Computed values

Compound & Symmetry & Functional & Result \\
\hline
La$_{6}$Pd$_{2}$C & No. 14 & r2SCAN & E$_{hull}$ 21 meV per atom; cohesion energy 4.82 eV per atom; Fermi-level density of states 0.92 per eV per atom; band value of the electronic specific heat coefficient 19.53 mJ/(mol K²); D$_{calc}$ 6.66 g/cm³ \\
Ag3In & Pmmn & r2SCAN & E$_{hull}$ 0.0 meV per atom; cohesion energy 2.81 eV per atom; Fermi-level density of states 0.30 per eV per atom; band value of the electronic specific heat coefficient 2.88 mJ/(mol K²); D$_{calc}$ 9.93 g/cm³ \\
NiPtF$_{2}$ & No. 166 & r²SCAN+U+rVV10 & E$_{hull}$ 539 meV per atom; Fermi-level density of states 0.33 per eV per atom; band value of the electronic specific heat coefficient 3.16 mJ/(mol K²); D$_{calc}$ 8.47 g/cm³; E$_{form}$ (SOC) -1.187 eV per atom \\
Ca$_{5}$MgZn & No. 123 & r2SCAN & E$_{hull}$ 68 meV per atom; cohesion energy 1.98 eV per atom; Fermi-level density of states 0.65 per eV per atom; band value of the electronic specific heat coefficient 10.78 mJ/(mol K²); D$_{calc}$ 1.98 g/cm³ \\